DFT results

NiLa₂Sb₂ (P6₃/mmc, No. 194) was studied in r2SCAN+rVV10, where its average Bader volume of La equals 23.4 Å³, its average Bader volume of Ni equals 18.3 Å³ and its average Bader volume of Sb equals 37.0 Å³. ordered In₀.₇₅Al₀.₂₅Bi (R3m, No. 160) was studied in PET-OMAD-S (machine-learned potential), where its incompressibility equals 36 GPa.